Simulation summary

Formula & Symmetry & Functional & Result \\
\hline
orthorhombic PtSc$_2$ & Pnma, #62 & r2SCAN & volume of the unit cell 244.2 Å³; number of formula units Z 4 \\
cubic BiP$_3$Y$_4$ & Pm$\bar{3}$m, #221 & r2SCAN & volume of the unit cell 201.0 Å³; number of atoms in the cell 8 \\
tetragonal MgRuSc$_2$ & P4/mmm, #123 & r2SCAN & volume of the unit cell 80.96 Å³; number of atoms in the cell 4 \\
cubic Ga$_8$Ni$_6$Zn & Pm$\bar{3}$m, #221 & r2SCAN & volume of the unit cell (Z = 1) 191.5 Å³ \\
monoclinic Cu$_5$InTe$_4$ & Pm, #6 & r²SCAN+rVV10 & volume of the unit cell (Z = 1) 231.8 Å³ \\
Ca4LaYN4 & P2/m & r2SCAN & volume of the unit cell 211.6 Å³; number of formula units Z 1; volume per atom 21.16 Å³ \\
NbWMoReS8 & Pmm2 & r²SCAN+rVV10 & volume of the unit cell 217.1 Å³; number of formula units Z 1 \\
tetragonal AgAuCs$_3$I & I4/mmm, #139 & MS-PBEl & volume of the unit cell (24 atoms) 1198 Å³; volume per atom 49.91 Å³ \\
orthorhombic La$_2$O$_6$PdSi & Pmma, #51 & r2SCAN & volume of the unit cell (Z = 2) 265.8 Å³; volume per atom 13.29 Å³ \\
orthorhombic InLuN$_3$Sc & Imm2, #44 & PBE & volume of the unit cell 153.5 Å³; number of atoms in the cell 12 \\
orthorhombic Mo$_2$W$_3$ & Fmmm, #69 & SevenNet-l3i5 (machine-learned potential) & volume of the unit cell 321.8 Å³; number of formula units Z 4 \\
orthorhombic IrO$_4$Ta & Pmn2$_1$, #31 & r2SCAN & volume of the unit cell (Z = 2) 137.1 Å³ \\